Computed values

Ba3SrCa2F6 in C2/m | SevenNet-l3i5 (machine-learned potential) (remark: doubtful: it relaxed to a cell whose proportions differ from the given one's by over 8%) | cell volume: 685.7 Å³ | number of formula units Z: 2 | volume per atom: 28.57 Å³